First-principles data

We ran PET-OMat-S+D3(BJ) (machine-learned potential) on In₂Al₂BAs₅ (space group Cm, No. 8) and found that its unit cell volume is 453.0 Å³ and its number of formula units Z is 2.

We ran PBE+D3(BJ) on ZrS₂ (space group P-3m1, No. 164) and found that its unit cell volume (3 atoms) is 65.00 Å³.

When In₃Ga₂BN₆ (space group P3m1, No. 156) is calculated with r2SCAN meta-GGA, the unit cell volume is 151.6 Å³, the number of atoms in the cell is 12 and the volume per atom is 12.63 Å³.

When Ta₄RePt₂ (space group I4/mmm, No. 139) is calculated with DFT (PBEsol), the unit cell volume is 230.9 Å³ and the number of formula units Z is 2.

When HfH2Se2 (space group C2/m) is calculated with DFT (PBEsol) (remark: doubtful: it relaxed to a cell whose proportions differ from the given one's by over 8%), the unit cell volume (Z = 2) is 222.6 Å³.

We ran rVV10 on Ge₂TeS₂Se (space group Cm, No. 8) and found that its unit cell volume is 358.1 Å³ and its number of formula units Z is 2.

When WRu2Ge (space group P4/mmm) is calculated with WC, the unit cell volume (Z = 1) is 56.53 Å³.

We ran DFT (PBEsol) on TiPtAu (space group I4mm, No. 107) and found that its unit cell volume is 95.38 Å³ and its number of atoms in the cell is 6.

We ran r2SCAN meta-GGA on Mg₂NiH₆ (space group Fm-3m, No. 225) and found that its unit cell volume (36 atoms) is 256.7 Å³.

When Hf₃Ag₂ (space group I4/mmm, No. 139) is calculated with DFT (PBEsol), the unit cell volume is 193.3 Å³ and the number of atoms in the cell is 10.

We ran r2SCAN meta-GGA on TiMnSi₄ (space group F222, No. 22) and found that its unit cell volume is 307.9 Å³ and its number of formula units Z is 4.

When Nb₁₀CoRh (space group C2/m, No. 12) is calculated with r2SCAN meta-GGA, the unit cell volume (24 atoms) is 406.3 Å³.